Computed values

formula; symmetry; case; method; remark; E_vac − E_CBM [eV]
(010) manganese(IV) selenite surface; P21/c, monoclinic; O-terminated, with O, Se, O and Mn beneath, from the bulk band edges; r2SCAN+U; -; 7.34
(01-12) magnesium sulfide surface; R3m, rhombohedral; terminated by half a plane of S, with Mg, S and Mg beneath, from the bulk band edges; HSE06; -; 2.59
(100) ordered Ga0.5Al0.5P surface; P-4m2, tetragonal; AlP-terminated, with GaP beneath, from the bulk band edges; r2SCAN; -; 3.77
(110) C8H14N2O9Sr surface; C2/c, monoclinic; terminated by half a plane of O, with HN beneath, from the bulk band edges; r2SCAN+rVV10; -; 1.82
(101) Cs4TlSbCl12 surface; I41/amd, tetragonal; terminated by half a plane of Cs2Cl2, with TlCl4 beneath, from the bulk band edges; r2SCAN+rVV10; -; 5.50
(101) stannite-type CFTSe surface; -; Se-terminated, with Cu beneath, from the bulk band edges; r2SCAN; -; 5.83
MgBe2N2; P-3m1; (0001) surface, ending in Be over N, from the bulk band edges; r2SCAN; -; -0.22
B2AsP; P-4m2; (110) surface, ending in half a plane of B over AsP, from the bulk band edges; HSE06; -; 3.19
(100) calcium ferrite-type strontium scandate surface; -; Sr-terminated, with O beneath, from the bulk band edges; r2SCAN; -; 0.25
(110) vacancy-ordered double perovskite cesium tin(IV) chloride surface; Fm-3m, cubic; terminated by 2 Cl, with Cs2SnCl2 beneath, from the bulk band edges; HSE06; -; 4.32
intermetallic Sr2Sn; -; (001)-cut slab, about 10 Å thick, with europium in place of the outermost strontium; HISS; -; 2.23
strontium cobalt niobium oxide Sr3CoNb2O9; C2/m, monoclinic; (201) surface plane, terminated by Sr2O2 (out of Sr3O3), with CoNb2O6 beneath, from the bulk band edges; r2SCAN+U; -; 1.03
SrMg2O3; Immm; (001) surface, ending in Mg over O, from the bulk band edges; r2SCAN; -; 0.53
Sr3Fe2O5; Cmmm; (110) surface, ending in half a plane of Sr over O, Sr and O, from the bulk band edges; r2SCAN+U; -; 1.09
Nb9O21(PO4); I-4; (120) surface, ending in O over O, O, O and O, from the bulk band edges; r2SCAN; -; 5.84
Pb2NbO2(SeO3)2Cl; P21; (100) surface, ending in O over Se, from the bulk band edges; HSE06; -; 3.89
H3CdSI3; P1, triclinic; two-dimensional crystal, 1 ML; HISS; doubtful; 2.51
(311) half-Heusler LiAlSi surface; -; terminated by half a plane of Si, with Li beneath, from the bulk band edges; r2SCAN; -; 3.51
InP; -; (100) film, about 14 Å thick; LDA; -; 4.53
(105) Ba2Ag2NiO2Se2 surface; I4/mmm, tetragonal; terminated by half a plane of O, with Ag beneath, from the bulk band edges; HSE06; -; 2.87
Al2GeO5; Pnnm; (101) surface, ending in O over O and AlGe, from the bulk band edges; HSE06; -; 3.16
Cd2Si(P2O7)2; C2/c; (100) surface, ending in Cd over O, from the bulk band edges; r2SCAN; -; 2.51
KGdW2O8; C2/c; (110) surface, ending in 3 O over W2O2, from the bulk band edges; r2SCAN; -; 2.79
(110) ordered Sr0.5Ca0.5MnO3 surface; Pmc21, orthorhombic; O-terminated, with half a plane of Mn and O beneath, from the bulk band edges; HSE06; -; 4.50
thallium cadmium bromide TlCdBr3; Pnma, orthorhombic; (102) surface plane, Tl-terminated, with Br beneath, from the bulk band edges; HSE06; -; 2.90
4H-lead(II) iodide; -; two-dimensional crystal, 2 monolayers; r2SCAN+D3(BJ); -; 3.72
lanthanum nickel oxide La2Ni2O5; P42/m, tetragonal; (101) surface plane, 8.3 Å thick film; PBEsol+U; -; 3.23
(101) calcium stannate surface; Imma, orthorhombic; Ca-terminated, with 2 O beneath, from the bulk band edges; r2SCAN; -; 2.10
Sc2CrF8; C2/m; (010) surface, ending in 2 F over Sc2CrF4, from the bulk band edges; r2SCAN+U; -; 2.90
(110) strontium pyrotantalate surface; Cmcm, orthorhombic; terminated by half a plane of O, with Ta, 2 O, Ta, 2 O and Sr beneath, from the bulk band edges; r2SCAN; -; 2.63
InGa3P3As; R3m; (11-20) surface, 4.0 Å film; r2SCAN+D4; -; 3.62
(-111) Cu4NiSi2S7 surface; P1, triclinic; S-terminated, with Cu and S beneath, from the bulk band edges; HSE06; -; 5.44